crystal, space group, theory, result
Cu3Se2Cl2, I213, MACE-MPA-0 (machine-learned potential), conventional cell volume (Z = 4) 656.1 Å³; volume per atom 23.43 Å³
TlLuSe2, "P6_3/mmc, hexagonal", r2SCAN+rVV10, volume of the conventional unit cell (8 atoms) 218.8 Å³
TaInF3, "Pm-3m, cubic", MACE-MPA-0 (machine-learned potential), volume of the conventional unit cell 72.05 Å³; number of formula units Z 1
Ca4LaO(BO3)3, Cm, r2SCAN, cell volume (Z = 2) 465.1 Å³
B14As3P11, "P3m1, trigonal", r2SCAN+rVV10, conventional cell volume (28 atoms) 337.4 Å³
Zn8(TeO)(O2)7, "R3, rhombohedral", r2SCANh, "cell volume (hexagonal axes, Z = 3) 774.0 Å³; volume per atom 10.75 Å³"
Cr2Cu5Ga3, "P2_1/m, monoclinic", r2SCAN, cell volume (Z = 4) 512.0 Å³
Cs4Zr3Se14, "C2/c, monoclinic", r2SCAN+rVV10, cell volume 2684 Å³; number of formula units Z 4